| Formula | Symmetry | System | Method | Remark | Result |
|---|---|---|---|---|---|
| film of Co on c-BN(001) | - | - | r²SCAN with HSE06 band edges | this method failed its lab check | n-type Schottky barrier height 3.29 eV; p-type Schottky barrier height 2.49 eV |
| BaCu2As2 | I4/mmm | - | DFT-r2SCAN | - | nearest-neighbour bond length d(Cu–As) 2.45 Å; nearest-neighbour bond length d(Ba–As) 3.41 Å |
| Sr2Pt4Zn5 | Fmmm | - | DFT-r2SCAN | - | heat of formation -0.67 eV/atom |
| ordered In0.5Ga0.5Se | C2/m | 2D sheet, thickness 1 layer | HSE12 | - | surface ionization potential 6.47 eV |
| W3NiRh4 | I4/mmm | - | DFT-r2SCAN | - | unscreened Drude plasma frequency ħω_p 4.25 eV; lowest of the three principal unscreened plasma energies 2.96 eV; energy of the lowest-lying plasmon 10.19 eV; opaque-surface solar absorptance α_sol 35 %; visible transmittance T_vis at a film thickness of 10 nm 10 %; spectral width of the hyperbolic regime 0.00 eV |
| GeBi4STe6 | P-3m1 | - | v2-sregTM | - | hole conductivity effective mass (directional harmonic mean) 0.218 m₀ |
| C4Te6 | P21/c | - | evGW0@r²SCAN | - | theoretical minimum direct band gap 1.142 eV |
| BaPtAs | I4_1md | - | r²SCAN+rVV10 | - | magnitude of the As quadrupole coupling constant 85.3 MHz; highest NQR transition frequency for As 43.4 MHz |